Crystal	Symmetry	System	Functional	Energy of formation [eV]
triclinic NaYP2S6	P-1	neutral P-on-S antisite defect (PS) (site 5 of 6), 40-atom cell, from the pure elements	GGA-PBEsol	2.21
BiSb$_7$Te$_{12}$	C2/m, #12	neutral Sb-site vacancy, Wyckoff position 4i (0.39, 0, 0.19), Sb-rich limit	r²SCAN+rVV10	0.56
MgSeO4	Cmcm	neutral O vacancy, site 8f at 0 0.24 0.04, O-rich	r2SCAN meta-GGA	0.99
Ti4SiC2As	P-6m2	neutral Si vacancy, 32-atom cell, from the pure elements	PET-OMat-S (machine-learned potential)	1.97